Q: What does r2SCAN give for rhombohedral perovskite BaCeO3?
A: The volume of the unit cell (hexagonal axes) is 515.1 Å³, the number of formula units Z is 6 and the volume per atom is 17.17 Å³.

Task: estimate the r2SCAN result for Na2InGaTe4 (Amm2).
Answer: volume of the unit cell 577.8 Å³ and number of atoms in the cell 16